First-principles data

In experiments on Si0.75Ge0.25 (alloy, amorphous), the thermal conductivity is 0.76 W/(m K) (film, differential 3-omega). Calculations on GeSi₃ in P-4m2 (+1.5% equibiaxial strain in (001)) with DFT-r2SCAN (remark: doubtful: two programs disagree under PBEsol) yield a lattice thermal conductivity along the c axis at 300 K of 66.41 W/(m K).